Simulation summary

* Cs3PuO4(OH)2·H2O (space group P21/c): r²SCAN+U per-atom electron population of the occupied O(2p) states 4.7, occupied O 2p band center relative to the valence band maximum -2.09 eV, per-atom electron population of the occupied H(1s) states 0.3, occupied H 1s band center relative to the valence band maximum -5.80 eV
* Ca3AgGa3Ge2 (space group P-62m): r2SCAN per-atom electron population of the occupied Ge(4s) states 1.5, Ge 4s-band center vs. E_F (occupied states) -8.38 eV, per-atom electron population of the occupied Ge(4p) states 3.5, Ge 4p-band center vs. E_F (occupied states) -2.29 eV
* Ti2RuIr (space group Fm-3m): r2SCAN per-atom electron population of the occupied Ti(3d) states 2.8, Ti 3d-band center vs. E_F (occupied states) -3.36 eV, per-atom electron population of the occupied Ru(4d) states 7.4, Ru 4d-band center vs. E_F (occupied states) -3.49 eV, per-atom electron population of the occupied Ir(5d) states 7.9, Ir 5d-band center vs. E_F (occupied states) -4.36 eV
* Li2BaI4 (space group I-42d): r²SCAN+rVV10 per-atom electron population of the occupied Ba(5p) states 6.0, occupied Ba 5p band center relative to the valence band maximum -12.28 eV, per-atom electron population of the occupied I(5p) states 5.7, occupied I 5p band center relative to the valence band maximum -1.26 eV
* Sr2CuZnO2Se2 (space group P3m1): r2SCAN per-atom electron population of the occupied Cu(3d) states 9.5, Cu 3d-band center vs. E_F (occupied states) -2.38 eV, per-atom electron population of the occupied Zn(3d) states 10, Zn 3d-band center vs. E_F (occupied states) -6.13 eV, per-atom electron population of the occupied O(2p) states 5.3, O 2p-band center vs. E_F (occupied states) -2.10 eV
* BaAu2GeS4 (space group I222): r²SCAN+rVV10 per-atom electron population of the occupied Ba(5p) states 6.0, occupied Ba 5p band center relative to the valence band maximum -13.37 eV, per-atom electron population of the occupied Au(5d) states 9.6, occupied Au 5d band center relative to the valence band maximum -3.68 eV, per-atom electron population of the occupied Ge(4s) states 1.2, occupied Ge 4s band center relative to the valence band maximum -10.98 eV
* Sc6GeTe3Se2 (space group C2/m): r2SCAN per-atom electron population of the occupied Te(5s) states 1.7, Te 5s-band center vs. E_F (occupied states) -12.53 eV, per-atom electron population of the occupied Te(5p) states 4.7, Te 5p-band center vs. E_F (occupied states) -4.14 eV, per-atom electron population of the occupied Se(4p) states 4.7, Se 4p-band center vs. E_F (occupied states) -5.17 eV
* La2NiGa8 (space group P4/mmm): r2SCAN per-atom electron population of the occupied Ga(4s) states 1.2, Ga 4s-band center vs. E_F (occupied states) -5.99 eV, per-atom electron population of the occupied Ga(4p) states 1.9, Ga 4p-band center vs. E_F (occupied states) -3.20 eV
* UGa2 (space group P6/mmm): r2SCAN per-atom electron population of the occupied U(6d) states 2.6, U 6d-band center vs. E_F (occupied states) -2.31 eV, per-atom electron population of the occupied U(5f) states 2.9, U 5f-band center vs. E_F (occupied states) -0.64 eV, per-atom electron population of the occupied Ga(4s) states 0.9, Ga 4s-band center vs. E_F (occupied states) -7.06 eV
* BiRuTe (space group P21/c): r2SCAN per-atom electron population of the occupied Bi(6s) states 1.8, occupied Bi 6s band center relative to the valence band maximum -10.85 eV, per-atom electron population of the occupied Bi(6p) states 3.1, occupied Bi 6p band center relative to the valence band maximum -2.81 eV, per-atom electron population of the occupied Ru(4d) states 7.5, occupied Ru 4d band center relative to the valence band maximum -2.12 eV
* K2CdBrCl3 (space group Immm): r²SCAN+rVV10 per-atom electron population of the occupied Cl(3p) states 5.7, occupied Cl 3p band center relative to the valence band maximum -1.15 eV
* β-Au7Ga2: r2SCAN per-atom electron population of the occupied Au(5d) states 9.7, Au 5d-band center vs. E_F (occupied states) -4.70 eV, per-atom electron population of the occupied Ga(4s) states 1.4, Ga 4s-band center vs. E_F (occupied states) -6.76 eV, per-atom electron population of the occupied Ga(4p) states 2.5, Ga 4p-band center vs. E_F (occupied states) -4.42 eV
* ScCr6Ge6 (space group Amm2): r2SCAN per-atom electron population of the occupied Sc(3d) states 1.9, Sc 3d-band center vs. E_F (occupied states) -2.33 eV, per-atom electron population of the occupied Cr(3d) states 5.1, Cr 3d-band center vs. E_F (occupied states) -2.38 eV, per-atom electron population of the occupied Ge(4s) states 1.4, Ge 4s-band center vs. E_F (occupied states) -9.08 eV
* Cs4Cr2S5 (space group P-1): r²SCAN+rVV10 per-atom electron population of the occupied Cs(5p) states 6.0, occupied Cs 5p band center relative to the valence band maximum -8.99 eV, per-atom electron population of the occupied Cr(3d) states 4.8, occupied Cr 3d band center relative to the valence band maximum -2.42 eV, per-atom electron population of the occupied S(3p) states 5.0, occupied S 3p band center relative to the valence band maximum -2.78 eV
* TlInSn2Br6 (space group R3): r²SCAN+rVV10 per-atom electron population of the occupied Sn(5s) states 1.9, occupied Sn 5s band center relative to the valence band maximum -4.93 eV, per-atom electron population of the occupied Sn(5p) states 1.5, per-atom electron population of the occupied Br(4p) states 5.3, occupied Br 4p band center relative to the valence band maximum -2.06 eV
* BaCuFeF7 (space group C2): r²SCAN+U per-atom electron population of the occupied Ba(5p) states 6.0, occupied Ba 5p band center relative to the valence band maximum -9.72 eV, per-atom electron population of the occupied Cu(3d) states 9.1, occupied Cu 3d band center relative to the valence band maximum -2.80 eV, per-atom electron population of the occupied Fe(3d) states 5.5, occupied Fe 3d band center relative to the valence band maximum -5.83 eV
* PbB12H12 (space group P31c): r2SCAN per-atom electron population of the occupied Pb(6s) states 1.9, occupied Pb 6s band center relative to the valence band maximum -5.41 eV, per-atom electron population of the occupied Pb(6p) states 0.8, occupied Pb 6p band center relative to the valence band maximum -3.41 eV, per-atom electron population of the occupied B(2p) states 2.4, occupied B 2p band center relative to the valence band maximum -2.55 eV
* SrEuNiO2Br2 (space group I4mm): r²SCAN+U per-atom electron population of the occupied O(2p) states 5.2, occupied O 2p band center relative to the valence band maximum -4.47 eV, per-atom electron population of the occupied Br(4p) states 5.5, occupied Br 4p band center relative to the valence band maximum -5.16 eV
* NbMo (space group Pm-3m): r2SCAN per-atom electron population of the occupied Nb(4d) states 4.1, Nb 4d-band center vs. E_F (occupied states) -2.09 eV, per-atom electron population of the occupied Mo(4d) states 5.2, Mo 4d-band center vs. E_F (occupied states) -2.00 eV
* Hf3Mn2Si4 (space group C2/m): r2SCAN per-atom electron population of the occupied Hf(5d) states 3.3, Hf 5d-band center vs. E_F (occupied states) -2.97 eV, per-atom electron population of the occupied Mn(3d) states 5.9, Mn 3d-band center vs. E_F (occupied states) -2.49 eV, per-atom electron population of the occupied Si(3p) states 3.0, Si 3p-band center vs. E_F (occupied states) -4.09 eV
* platinum dioxide (space group R-3m): r²SCAN+rVV10 per-atom electron population of the occupied Pt(5d) states 7.6, occupied Pt 5d band center relative to the valence band maximum -3.77 eV, per-atom electron population of the occupied O(2p) states 4.8, occupied O 2p band center relative to the valence band maximum -4.33 eV
* La3Ag4Si4 (space group Immm): r2SCAN per-atom electron population of the occupied La(5d) states 2.2, La 5d-band center vs. E_F (occupied states) -2.40 eV, per-atom electron population of the occupied La(4f) states 0.2, La 4f-band center vs. E_F (occupied states) -1.80 eV, per-atom electron population of the occupied Ag(4d) states 9.7, Ag 4d-band center vs. E_F (occupied states) -5.10 eV
* Cs3Rb2KH6 (space group C2/m): r²SCAN+rVV10 per-atom electron population of the occupied Cs(5p) states 6.0, occupied Cs 5p band center relative to the valence band maximum -8.42 eV, per-atom electron population of the occupied Rb(4p) states 6.0, occupied Rb 4p band center relative to the valence band maximum -10.62 eV, per-atom electron population of the occupied K(3p) states 6.0, occupied K 3p band center relative to the valence band maximum -13.32 eV
* Y5Sc4Ga4 (space group I4/m): r2SCAN per-atom electron population of the occupied Ga(4p) states 2.8, Ga 4p-band center vs. E_F (occupied states) -1.70 eV